* cubic KCdF3: DFT-r2SCAN K-site Vzz 0.00 ×10²¹ V/m², Cd-site Vzz 0.00 ×10²¹ V/m², F-site Vzz 7.36 ×10²¹ V/m², (Vxx − Vyy)/Vzz at the F site 0.00